Compound  Space group  Method  Remark  Net magnetic moment per formula unit [μB]
CuAl2-type FeGe2  -  AM05  other calculations of this phase find no net moment  1.21
Hf3Zn3O  Fd-3m  r2SCAN  -  0.00
Ru3BeGaSi  P3m1  r2SCAN  -  0.00
HfZr2VS8  P3m1  LAK  another spin order may be lower  0.99
perovskite LaYO3  -  HSE06  -  0.00
Sr2Co6AlGa3  P-6m2  vdW-DF  another spin order may be lower  4.07
HfFeAs  Pnma  r2SCAN  -  0.00
Cr3RhS6  R-3  r2SCAN  -  3.0
La3Pd3SnP2  P63/mmc  r2SCAN  -  0.00
PuRuB4  Cmmm  r2SCAN  not the ground state  4.74
SbTe2  C2/m  rev-vdW-DF2  -  0.00
Mg2GdCu  I4/mmm  r2SCAN  -  0.00
LiFeO2  I-42d  PBE+U  -  0.00
CH3NH3TlGe2Cl5F  P1  r2SCAN+rVV10  -  0.00
Rb6SnI8  R-3  r2SCAN+rVV10  -  0.00
Cu5MgO8  I-4m2  r2SCAN+U  -  0.00
BaZnGeO4  P1  r2SCAN  -  0.00
LaY10AcN12  P4mm  r2SCAN  -  0.00
AgHgGaSe3  C2221  r2SCAN+rVV10  -  0.00
ZnSbBr  Cmcm  rev-vdW-DF2  -  0.00
CeSH  P63/mmc  PBEsol  -  0.94
CoZnSb2  P-3m1  r2SCAN  -  0.00
Cs3NaPt2Te6  C2/m  r2SCAN+rVV10  -  0.00
Lu2Te3  R-3m  r2SCAN+D4  -  0.00